First-principles data

| formula | space group | functional | remark | result |
|---|---|---|---|---|
| trigonal ordered Cs1.5Na0.5BeF4 | #164 | r2SCAN | - | energy above the ground-state hull 5 meV atom⁻¹; cohesion energy 4.56 eV atom⁻¹; density ρ 4.11 g/cm³ |
| tetragonal CaLaON | #123 | r2SCAN | - | energy above the ground-state hull 71 meV atom⁻¹; cohesion energy 5.72 eV atom⁻¹; density ρ 5.22 g/cm³ |
| monoclinic K2Cu(SeO3)2 | #12 | r²SCAN+U | - | energy above the ground-state hull 0.0 meV atom⁻¹; density ρ 3.96 g/cm³ |
| monoclinic Na2NpMoO6 | #14 | r2SCAN | - | energy above the ground-state hull 138 meV atom⁻¹; cohesion energy 5.46 eV atom⁻¹; density ρ 6.20 g/cm³; formation energy per atom including spin-orbit coupling -2.542 eV atom⁻¹ |
| monoclinic K2HgF5 | #15 | r2SCAN | - | energy above the ground-state hull 0.0 meV atom⁻¹; cohesion energy 3.01 eV atom⁻¹; density ρ 4.19 g/cm³; formation energy per atom including spin-orbit coupling -2.197 eV atom⁻¹ |
| monoclinic Ca2V(HPO4)2(PO4)·H2O | #15 | r²SCAN+U | - | energy above the ground-state hull 6 meV atom⁻¹; density ρ 2.97 g/cm³ |
| elpasolite Cs2KYbF6 | - | r2SCAN | - | energy above the ground-state hull 0.0 meV atom⁻¹; cohesion energy 4.43 eV atom⁻¹; density ρ 4.77 g/cm³; formation energy per atom including spin-orbit coupling -3.492 eV atom⁻¹ |
| triclinic C30H22Cl2CuN2O12 | #2 | r²SCAN+rVV10 | - | energy above the ground-state hull 462 meV atom⁻¹; cohesion energy 4.97 eV atom⁻¹; density ρ 1.81 g/cm³ |
| triclinic C22H24O6S2 | #2 | r²SCAN+rVV10 | - | energy above the ground-state hull 199 meV atom⁻¹; cohesion energy 4.84 eV atom⁻¹; density ρ 1.54 g/cm³ |
| monoclinic Bi4V2O11 | #14 | r2SCAN | - | energy above the ground-state hull 6 meV atom⁻¹; cohesion energy 4.81 eV atom⁻¹; density ρ 7.53 g/cm³; formation energy per atom including spin-orbit coupling -1.766 eV atom⁻¹ |
| Tl2HgTcCl8 | P-1 | r²SCAN+rVV10 | - | energy above the ground-state hull 41 meV atom⁻¹; cohesion energy 2.98 eV atom⁻¹; density ρ 4.84 g/cm³; formation energy per atom including spin-orbit coupling -1.066 eV atom⁻¹ |
| PuNb2O8 | C2/m | r2SCAN | - | energy above the ground-state hull 23 meV atom⁻¹; cohesion energy 6.32 eV atom⁻¹; density ρ 6.73 g/cm³; formation energy per atom including spin-orbit coupling -2.823 eV atom⁻¹ |
| orthorhombic PbC4N6 | #62 | r2SCAN | - | energy above the ground-state hull 301 meV atom⁻¹; cohesion energy 5.35 eV atom⁻¹; density ρ 3.45 g/cm³; formation energy per atom including spin-orbit coupling 0.326 eV atom⁻¹ |
| monoclinic AcP2 | #9 | r²SCAN+rVV10 | - | energy above the ground-state hull 0.0 meV atom⁻¹; cohesion energy 4.89 eV atom⁻¹; density ρ 6.35 g/cm³; formation energy per atom including spin-orbit coupling -1.241 eV atom⁻¹ |
| tetragonal K2PdBr2Cl4 | #139 | r²SCAN+rVV10 | - | energy above the ground-state hull 6 meV atom⁻¹; cohesion energy 2.95 eV atom⁻¹; density ρ 3.40 g/cm³ |
| trigonal LiBaTmCl6 | #163 | r²SCAN+rVV10 | 4f levels left out | energy above the ground-state hull 36 meV atom⁻¹; density ρ 3.44 g/cm³ |
| triclinic TcHICl6 | #1 | r²SCAN+rVV10 | - | energy above the ground-state hull 35 meV atom⁻¹; cohesion energy 2.77 eV atom⁻¹; density ρ 2.93 g/cm³; formation energy per atom including spin-orbit coupling -0.741 eV atom⁻¹ |
| triclinic C10H12MoO2S4 | #2 | r²SCAN+rVV10 | - | energy above the ground-state hull 196 meV atom⁻¹; cohesion energy 4.67 eV atom⁻¹; density ρ 1.85 g/cm³ |
| monoclinic SrYAlSe4 | #11 | r²SCAN+rVV10 | - | energy above the ground-state hull 72 meV atom⁻¹; cohesion energy 4.78 eV atom⁻¹; density ρ 4.68 g/cm³ |
| UPu5P6 | C2/m | r2SCAN | - | energy above the ground-state hull 0.0 meV atom⁻¹; cohesion energy 4.99 eV atom⁻¹; density ρ 9.65 g/cm³; formation energy per atom including spin-orbit coupling -1.506 eV atom⁻¹ |
| monoclinic HgPoI | #12 | r²SCAN+rVV10 | - | energy above the ground-state hull 33 meV atom⁻¹; cohesion energy 1.75 eV atom⁻¹; density ρ 7.73 g/cm³; formation energy per atom including spin-orbit coupling -0.174 eV atom⁻¹ |
| monoclinic IrP3O9 | #9 | r2SCAN | - | energy above the ground-state hull 7 meV atom⁻¹; cohesion energy 5.23 eV atom⁻¹; density ρ 4.53 g/cm³; formation energy per atom including spin-orbit coupling -1.942 eV atom⁻¹ |
| FrCuCoS2 | I-4m2 | r2SCAN | - | energy above the ground-state hull 1 meV atom⁻¹; density ρ 5.98 g/cm³; formation energy per atom including spin-orbit coupling -0.727 eV atom⁻¹ |
| tetragonal KGe2Cl5 | #140 | r²SCAN+rVV10 | - | energy above the ground-state hull 8 meV atom⁻¹; cohesion energy 3.27 eV atom⁻¹; density ρ 2.95 g/cm³ |